Calculated properties

Compound; Space group; Case; Functional; Result
brannerite-type magnesium metavanadate; -; -; DFT-r2SCAN; "modulus of rigidity (G) 39 GPa; E 96 GPa"
PbFeNpO6; P-31c; -; r2SCAN+U; "nearest-neighbour Np–O distance 2.02 Å; nearest-neighbour Fe–O distance 2.03 Å; nearest-neighbour Pb–O distance 2.54 Å"
LaYMg6; R-3m; -; DFT-r2SCAN; "theoretical density 3.08 g/cc; decomposition energy (negative if stable) 4 meV per atom; E_coh 2.41 eV per atom; density of states at the Fermi level 0.46 per eV per atom"
Pt5Ge; C2/m; -; DFT-PBEsol; frequency of the lowest Γ-point optical mode (negative values denote imaginary frequencies) 54.78 cm-1
Sr2YS3; P-3m1; neutral Xe at an interstitial site, 24-atom supercell, referenced to the pure elements; DFT-r2SCAN; formation energy E_f 7.99 eV
lanthanum tungsten nitride; Ama2; -; DFT-r2SCAN; bulk elastic modulus 92 GPa
InxGa1−xP (x = 0.5)/Si1−xGex (x = 0.875) heterojunction on GaAs(110); -; -; HSE06 + spin-orbit coupling; "barrier height for holes going from In0.5Ga0.5P to Si0.125Ge0.875 -0.924 eV; computed bandgap of In0.5Ga0.5P 1.945 eV; computed bandgap of Si0.125Ge0.875 0.764 eV"
Y2ScInN4; P4/mmm; biaxial ε∥ = +3%, (001) plane; r2SCAN+D3(BJ); "energy difference ΔE with respect to the unstrained lattice 25.49 meV per atom; direction-averaged in-plane stress σip (positive for tension) 9.444 GPa"
Y3Rh2Cu; P4/mmm; -; DFT-r2SCAN; "reflectivity for light of wavelength 450 nm 37 %; reflectivity for light of wavelength 550 nm 46 %; reflectivity for light of wavelength 633 nm 53 %; reflectivity for light of wavelength 650 nm 55 %"
FePd8; I4/mmm; -; DFT-r2SCAN; average imaginary part of the interband relative permittivity (800–2500 nm) 50
TaNbB2; Amm2; -; DFT-r2SCAN; "mean atoms-in-molecules (AIM) charge on Ta 1.14 e; mean atoms-in-molecules (AIM) charge on Nb 1.09 e; mean atoms-in-molecules (AIM) charge on B -1.11 e"
Ho2Zn(SO4)2(TeO3)2; P-1; -; DFT-r2SCAN; "mean atoms-in-molecules (AIM) charge on Ho 2.32 e; mean atoms-in-molecules (AIM) charge on Zn 1.41 e; mean atoms-in-molecules (AIM) charge on Te 2.41 e; mean atoms-in-molecules (AIM) charge on S 4.10 e; mean atoms-in-molecules (AIM) charge on O -1.36 e"
Re3S4Br; P21/c; -; DFT-r2SCAN; "elastic constant C44 28.8 GPa; elastic constant C55 13.1 GPa; elastic constant C66 18.2 GPa; elastic constant C15 1.0 GPa; elastic constant C25 -2.7 GPa; elastic constant C35 -6.4 GPa"
Ag2MgSnSe4; I-42m; -; HSE06 + spin-orbit coupling; "intrinsic thermopower at 600 K with a scattering rate proportional to the density of states -817 μV/K; intrinsic thermopower at 900 K with a scattering rate proportional to the density of states -541 μV/K"
Rb3CeF6; P21/c; -; r2SCAN+U; "energy above the convex hull 25 meV per atom; theoretical density 3.85 g/cc"
MgGa2SnN4; Pmn21; carriers: electrons; a model fitted to full electron-phonon transport (PBEsol, on bands fitted to HSE06's); optimized power factor S²σ for electron doping (directional mean, model calibrated on full matrix elements) 14 μW/(cm K²)